DFT results

With r2SCAN, we obtain for Au8Mg3 (C2/m) a 450 nm reflectance of 54 %, a 550 nm reflectance of 73 %, a 633 nm reflectance of 80 % and a 650 nm reflectance of 81 %. With r2SCAN, we obtain for Cd2PdLi (Fm-3m) a 450 nm reflectance of 42 %, a 550 nm reflectance of 84 %, a 633 nm reflectance of 90 % and a 650 nm reflectance of 90 %. Calculations on Cu3Mg9Y (C2/m) with r2SCAN yield a 450 nm reflectance of 69 %, a 550 nm reflectance of 71 %, a 633 nm reflectance of 70 % and a 650 nm reflectance of 70 %. With r2SCAN, we obtain for Pd6Cu2Zn (C2/m) a 450 nm reflectance of 61 %, a 550 nm reflectance of 64 %, a 633 nm reflectance of 67 % and a 650 nm reflectance of 67 %.